{"compound": "CoCr5S8 (cobalt chromium sulfide)", "space_group": "I-4m2, No. 119", "method": "DFT (r2SCAN)", "stabilization energy of the lowest collinear or noncollinear state relative to the ferromagnet [meV per magnetic atom]": 47}
{"compound": "Tl4Ca3Mn2S7 (thallium calcium manganese sulfide)", "space_group": "P3m1, No. 156", "method": "DFT (r2SCAN)", "stabilization energy of the lowest collinear or noncollinear state relative to the ferromagnet [meV per magnetic atom]": 260}
{"compound": "chromium arsenate (CrAsO4)", "space_group": "I41md, No. 109", "method": "r2SCAN+U", "stabilization energy of the lowest collinear or noncollinear state relative to the ferromagnet [meV per magnetic atom]": 13}